r²SCAN+SOC gives Ba2Sn (Pnma, orthorhombic) (remark: The undoped crystal's own electrons and holes change the coefficient by 10 μV/K or more up to 10¹⁹ per cm³ at 600 K and up to 10²⁰ at 900 K, and the second set's often at heavier doping and lower temperature too. Those values, of which some even have their sign reversed, hang on the gap, and on giving electrons and holes the same relaxation time. r2SCAN usually makes a gap too narrow. HSE06 gives these bands a gap of 0.38 eV) a undoped Seebeck coefficient (a, 300 K) of -258 μV/K, a undoped Seebeck coefficient (a, 600 K) of -120 μV/K, a undoped Seebeck coefficient (a, 900 K) of -113 μV/K, a undoped Seebeck coefficient (b, 300 K) of 44 μV/K and a undoped Seebeck coefficient (b, 900 K) of -37 μV/K.